DFT results

Within r2SCAN, Sc2MoRh5B2 in P4/mbm is found to have a 450 nm reflectance of 53 %, a 550 nm reflectance of 50 %, a 633 nm reflectance of 48 % and a 650 nm reflectance of 48 %.

Y₂PdAl intermetallic in P4/mmm, tetragonal was studied in r2SCAN, where its 450 nm reflectance equals 40 %, its 550 nm reflectance equals 47 %, its 633 nm reflectance equals 49 % and its 650 nm reflectance equals 49 %.

CaMg3Cu2 in P6/mmm was studied in r2SCAN, where its 450 nm reflectance equals 69 %, its 550 nm reflectance equals 79 %, its 633 nm reflectance equals 81 % and its 650 nm reflectance equals 81 %.

Within r2SCAN, Ni4Cu3Si in I4/mmm is found to have a 450 nm reflectance of 54 %, a 550 nm reflectance of 60 %, a 633 nm reflectance of 64 % and a 650 nm reflectance of 65 %.

Within r2SCAN, calcium palladium silicide (CaPd₆Si₄) in P6̄m2, hexagonal is found to have a 450 nm reflectance of 49 %, a 550 nm reflectance of 44 %, a 633 nm reflectance of 50 % and a 650 nm reflectance of 51 %.

Within r2SCAN, CaLa₂Ni₄Al₂ intermetallic in C2/m, monoclinic is found to have a 450 nm reflectance of 54 %, a 550 nm reflectance of 54 %, a 633 nm reflectance of 55 % and a 650 nm reflectance of 56 %.

Zr₄Co₃Rh intermetallic in R3̄m, rhombohedral was studied in r2SCAN, where its 450 nm reflectance equals 46 %, its 550 nm reflectance equals 45 %, its 633 nm reflectance equals 49 % and its 650 nm reflectance equals 49 %.

Within r2SCAN, Ti₂RhGa intermetallic in P4/mmm, tetragonal is found to have a 450 nm reflectance of 50 %, a 550 nm reflectance of 55 %, a 633 nm reflectance of 55 % and a 650 nm reflectance of 56 %.

dysprosium nickel phosphide (Dy₂Ni₁₂P₇) in P6̄, hexagonal was studied in r2SCAN, where its 450 nm reflectance equals 40 %, its 550 nm reflectance equals 46 %, its 633 nm reflectance equals 49 % and its 650 nm reflectance equals 49 %.

Within r2SCAN, Zr₂Rh intermetallic in Pnma, orthorhombic is found to have a 450 nm reflectance of 46 %, a 550 nm reflectance of 49 %, a 633 nm reflectance of 51 % and a 650 nm reflectance of 51 %.

Within r2SCAN, Ti₂Ni₄Cu₃ intermetallic in P3̄m1, trigonal is found to have a 450 nm reflectance of 54 %, a 550 nm reflectance of 59 %, a 633 nm reflectance of 56 % and a 650 nm reflectance of 57 %.

Within r2SCAN, IrPtZnAl intermetallic in P4mm, tetragonal is found to have a 450 nm reflectance of 46 %, a 550 nm reflectance of 51 %, a 633 nm reflectance of 56 % and a 650 nm reflectance of 56 %.